SrFe2TiO6 [R32] was studied in BLYP (remark: not the ground state), where its volume of the conventional unit cell (hexagonal axes, 30 atoms) equals 354.7 Å³.
orthorhombic NiF4 [Cmce, #64] was studied in r²SCAN+U, where its volume of the conventional unit cell equals 228.2 Å³ and its number of formula units Z equals 4.
CaZnNCl [Cmcm] was studied in r2SCAN meta-GGA, where its volume of the conventional unit cell (16 atoms) equals 329.1 Å³.
Within r²SCAN+U, monoclinic InTiO3 [P2_1/c, #14] is found to have a volume of the conventional unit cell (Z = 4) of 280.6 Å³ and a volume per atom of 14.03 Å³.
Within GGA-PBE, tetragonal Li2Hf2O5 [P4/mmm, #123] is found to have a volume of the conventional unit cell (Z = 1) of 122.6 Å³.
Within GGA-PBE, Fe3Co2Pd [Cmmm] is found to have a volume of the conventional unit cell (12 atoms) of 149.3 Å³.
monoclinic NaTlCdTe2 [C2/m, #12] was studied in optB88-vdW, where its volume of the conventional unit cell equals 672.4 Å³ and its number of formula units Z equals 4.
orthorhombic BaCaHf2O6 [Amm2, #38] was studied in revPBE, where its volume of the conventional unit cell equals 292.1 Å³, its number of formula units Z equals 2 and its volume per atom equals 14.61 Å³.
rhombohedral Ge3Sn4 [R3m, #160] was studied in PET-OMat-S (machine-learned potential), where its volume of the conventional unit cell (hexagonal axes) equals 1305 Å³ and its number of formula units Z equals 6.
rhombohedral GeSi2N4 [R3m, #160] was studied in PET-OMat-S (machine-learned potential), where its volume of the conventional unit cell (hexagonal axes, Z = 6) equals 378.0 Å³.
alpha-LiZnPO4 was studied in r²SCAN+D4, where its volume of the conventional unit cell equals 2634 Å³, its number of atoms in the cell equals 224 and its volume per atom equals 11.76 Å³.
Within r²SCAN+rVV10, CrO3 [Ama2] is found to have a volume of the conventional unit cell of 219.7 Å³, a number of formula units Z of 4 and a volume per atom of 13.73 Å³.
Within r2SCAN meta-GGA, WV4Al [F-43m] is found to have a volume of the conventional unit cell of 335.8 Å³, a number of atoms in the cell of 24 and a volume per atom of 13.99 Å³.
rhombohedral InAlO3 [R-3c, #167] was studied in GGA-PBE, where its volume of the conventional unit cell (hexagonal axes, 30 atoms) equals 308.4 Å³.
rhombohedral MnPoO3 [R-3, #148] was studied in r²SCAN+U, where its volume of the conventional unit cell (hexagonal axes) equals 443.4 Å³, its number of formula units Z equals 6 and its volume per atom equals 14.78 Å³.
Within r2SCAN meta-GGA, half-Heusler VCoGe is found to have a volume of the conventional unit cell of 163.6 Å³, a number of atoms in the cell of 12 and a volume per atom of 13.63 Å³.